Calculated properties

At the DFT (LDA) level, BaTiP2O8 (P-3m1, No. 164) (remark: doubtful) shows a reciprocal of the direction-averaged inverse hole effective mass of 2.857 m_0.

At the PBEsol+D3(BJ) level, Be3CdSe2Te2 (Fmm2) shows a reciprocal of the direction-averaged inverse hole effective mass of 0.276 m_0.

According to TASK, CsSnTe3 (P-1, No. 2) (remark: doubtful) has a reciprocal of the direction-averaged inverse hole effective mass of 0.812 m_0.

At the DFT (r2SCAN) level, C13H11Br2N2Sb (Cm, No. 8) (biaxially strained by -1% in the (001) plane) (remark: doubtful: the cell may not be fully relaxed) shows a reciprocal of the direction-averaged inverse hole effective mass of 4.377 m_0.

At the HISS level, Al6P2As3Sb (P-4m2) (remark: doubtful) shows a reciprocal of the direction-averaged inverse hole effective mass of 0.404 m_0.

According to DFT (r2SCAN), Na2Pb2Se3 (C2/m, No. 12) has a reciprocal of the direction-averaged inverse hole effective mass of 0.377 m_0.

At the MS2 level, Al2B6N5P3 (P3m1, No. 156) shows a reciprocal of the direction-averaged inverse hole effective mass of 0.404 m_0.

At the optB88-vdW level, LuAlBr6 (C2, No. 5) shows a reciprocal of the direction-averaged inverse hole effective mass of 1.316 m_0 and a highest Gamma-point phonon wavenumber of the calculated cell of 286.0 cm^-1.

At the DFT (r2SCAN) level, TiSi2O6 (C222, No. 21) (at a pressure of 5 GPa) shows a reciprocal of the direction-averaged inverse hole effective mass of 1.996 m_0.

According to DFT (r2SCAN), C8H4Cr2Te8P2 (Cmce, No. 64) has a reciprocal of the direction-averaged inverse hole effective mass of 2.378 m_0.

According to rSCAN, SrPbSe2 (P4/mmm) has a reciprocal of the direction-averaged inverse hole effective mass of 0.163 m_0.

According to rVV10, Mg4TaPN6 (Cm, No. 8) has a reciprocal of the direction-averaged inverse hole effective mass of 1.662 m_0.

At the rVV10 level, C10H6S2 (P-1, No. 2) (at a pressure of 1.5 GPa) (remark: doubtful) shows a reciprocal of the direction-averaged inverse hole effective mass of 2.528 m_0.

According to SOGGA, CsNa2As (Fm-3m, No. 225) has a reciprocal of the direction-averaged inverse hole effective mass of 0.187 m_0, a GH of 5.64 GPa, an aggregate Young's modulus Y (VRH) of 15.58 GPa, a C11 of 43.67 GPa and a C12 of 10.52 GPa.

At the PBEsol+D3(BJ) level, CsRbZnTe (F-43m) shows a reciprocal of the direction-averaged inverse hole effective mass of 0.691 m_0, a GH of 7.54 GPa, an aggregate Young's modulus Y (VRH) of 19.72 GPa, a C11 of 20.89 GPa and a C12 of 15.21 GPa.

At the DFT (r2SCAN) level, HgGa4As4Se (R3m, No. 160) shows a reciprocal of the direction-averaged inverse hole effective mass of 0.099 m_0.

According to DFT (r2SCAN), SrCaCd4Al4N8 (P1, No. 1) (remark: doubtful) has a reciprocal of the direction-averaged inverse hole effective mass of 1.215 m_0.

At the HISS level, C10H12N4O5S (P1) (remark: doubtful) shows a reciprocal of the direction-averaged inverse hole effective mass of 6.194 m_0.

According to DFT (LDA), Cs3RbBr4 (Im-3m, No. 229) has a reciprocal of the direction-averaged inverse hole effective mass of 1.285 m_0.

At the DFT (r2SCAN) level, Na2ZnBr4 (Cmmm, No. 65) (biaxially strained by +1% in the (001) plane) (remark: doubtful) shows a reciprocal of the direction-averaged inverse hole effective mass of 1.190 m_0.

At the r²SCAN+D3(BJ) level, LaHSe2 (P21/m, No. 11) (remark: doubtful) shows a reciprocal of the direction-averaged inverse hole effective mass of 0.584 m_0.

At the DFT (r2SCAN) level, CdGaAsS (R3m) shows a reciprocal of the direction-averaged inverse hole effective mass of 0.150 m_0.

At the DFT (r2SCAN) level, BaSr2CaS4 (Cmmm, No. 65) shows a reciprocal of the direction-averaged inverse hole effective mass of 0.572 m_0, a highest Gamma-point phonon wavenumber of the calculated cell of 250.3 cm^-1 and an excess enthalpy over a mechanical mixture of Cmmm BaSr3S4 and Cmmm BaCa3S4 of -5.245 meV/atom.

At the DFT (LDA) level, CuInSiSe4 (I-4, No. 82) shows a reciprocal of the direction-averaged inverse hole effective mass of 0.286 m_0.

According to LAK, GaB2N2As (Fmm2) has a reciprocal of the direction-averaged inverse hole effective mass of 0.955 m_0.

At the DFT (r2SCAN) level, CsRbH2I4 (I422, No. 97) shows a reciprocal of the direction-averaged inverse hole effective mass of 0.942 m_0.

According to AM05, Cu2CaSnSSe3 (Cm, No. 8) (remark: doubtful) has a reciprocal of the direction-averaged inverse hole effective mass of 0.726 m_0.

According to BLYP, Ba4CdO5 (I4/m) (remark: doubtful) has a reciprocal of the direction-averaged inverse hole effective mass of 1.261 m_0.

According to DFT (PBEsol), Cs2BaSrSb2 (Pmma) (2 + 2 superlattice) has a reciprocal of the direction-averaged inverse hole effective mass of 1.157 m_0.

According to DFT (r2SCAN), a 2D slab of lead monoxide (PbO) (P63mc, No. 186) (2-layer-thick film) has a reciprocal of the direction-averaged inverse hole effective mass of 2.830 m_0.

According to DFT (r2SCAN), MgZnHg4S2Se4 (Cm, No. 8) has a reciprocal of the direction-averaged inverse hole effective mass of 0.155 m_0.

According to DFT (PBEsol), SrTa4O11 (P6322) has a reciprocal of the direction-averaged inverse hole effective mass of 1.248 m_0.